Calculated properties

triclinic Ag₄AlGa₃Se₈ (P1); DFT-HSE06; unit cell volume 402.1 Å³; number of formula units Z 1; volume per atom 25.13 Å³